First-principles data

compound  space group  functional  remark  result
Heusler VCo₂Sn  -  DFT-PBEsol  -  net magnetic moment per formula unit 2.93 μB
AgZn2AlTe4  I-42m  DFT-r2SCAN  -  magnetic moment per formula unit 0.00 μB
orthorhombic MnRu₄Al₃ intermetallic  Pmmm, no. 47  DFT-r2SCAN  -  total spin moment 2.66 μB/formula unit
BiSn2Se3Br  Cm  r²SCAN+rVV10  -  total magnetic moment 0.00 μB/formula unit
trigonal MgNb₂N₃ (magnesium niobium nitride)  P3̄1m, no. 162  DFT-r2SCAN  -  net moment 0.00 μB per formula unit
rhombohedral ScNbNi₂Sn₂ intermetallic  R3m, no. 160  r²SCAN+rVV10  -  total magnetic moment 0.00 μB per formula unit
UWO6  R-3  r²SCAN+D4  -  magnetic moment per formula unit 0.00 μB
monoclinic LiP₃H₂  Cc, no. 9  DFT-r2SCAN  -  net magnetic moment 0.00 μB per formula unit
hexagonal NpB₂ (neptunium boride)  P6/mmm, no. 191  DFT-PBEsol  -  total spin moment 0.00 μB per formula unit
monoclinic CrF₂ (chromium fluoride)  P2₁/c, no. 14  r²SCAN+U  -  total magnetic moment 4.00 μB per formula unit
monoclinic Ga₂SiN₃  P2₁/c, no. 14  DFT-r2SCAN  -  net moment per formula unit 0.00 μB
LaYBi  I4/mmm  r²SCAN+rVV10  -  magnetic moment 0.54 μB per formula unit
trigonal GaCrMoTe₄ (gallium chromium molybdenum telluride)  P3m1, no. 156  r²SCAN+rVV10  the magnetic order is undecided  magnetic moment 3.34 μB per formula unit
monoclinic CrCu₅ intermetallic  C2/m, no. 12  PBEsol+SOC  -  magnetic moment per formula unit 0.00 μB
trigonal BaMgNiF₆ (barium magnesium nickel fluoride)  P3̄1c, no. 163  r²SCAN+U  -  magnetic moment per formula unit 2.00 μB
orthorhombic Th₂S₃ (thorium sulfide)  Pnma, no. 62  BEEF-vdW  -  magnetic moment per formula unit 0.00 μB
RuNi3Co2  P3m1  DFT-r2SCAN  another spin order may be lower  net magnetic moment 6.04 μB/formula unit
tetragonal NiPt₂Rh intermetallic  P4/mmm, no. 123  DFT-PBEsol  -  net magnetic moment 1.31 μB per formula unit
tetragonal ScFeCo₂C (scandium iron cobalt carbide)  P4/mmm, no. 123  DFT-HSE06  other calculations of this phase find no net moment  magnetic moment 5.37 μB/formula unit
cubic CaRuO₃  -  DFT-r2SCAN  not the ground state  magnetic moment 2.11 μB per formula unit
orthorhombic ScInTe₃ (scandium indium telluride)  Cmc2₁, no. 36  r²SCAN+rVV10  -  magnetic moment 0.00 μB per formula unit
triclinic Cs₂Mg₂PtTiSb₂O₁₂  P1̄, no. 2  DFT-r2SCAN  -  magnetic moment 0.00 μB/formula unit
Rb2KRuF6  Fm-3m  r²SCAN+SOC  another spin order may be lower  net moment 0.98 μB per formula unit
kesterite Cu₂CdSnSe₄  -  r²SCAN+rVV10  -  net magnetic moment 0.00 μB/formula unit
monoclinic Y₄CdBr₁₂ (yttrium cadmium bromide)  C2/m, no. 12  r²SCAN+rVV10  -  total spin moment 0.00 μB/formula unit
AlRuO4  I41md  r²SCAN+U  -  total spin moment per formula unit 0.00 μB
Sb4(AsO4)3(PO4)  P21/m  DFT-r2SCAN  -  magnetic moment per formula unit 0.00 μB
triclinic Cu₂W₄O₁₃ (copper tungsten oxide)  P1̄, no. 2  DFT-r2SCAN  -  magnetic moment per formula unit 0.00 μB
RhMn3Ag2  Amm2  BEEF-vdW  not the ground state  total spin moment 12.51 μB per formula unit
RbNa(N3)2  C2/c  DFT-r2SCAN  -  total spin moment 0.00 μB/formula unit
orthorhombic Mn₂Co₃In intermetallic  Cmmm, no. 65  HISS  another spin order may be lower  total magnetic moment 13.96 μB/formula unit
tetragonal CrPd₄ intermetallic  I4/m, no. 87  DFT-r2SCAN  not the ground state  total magnetic moment per formula unit 3.51 μB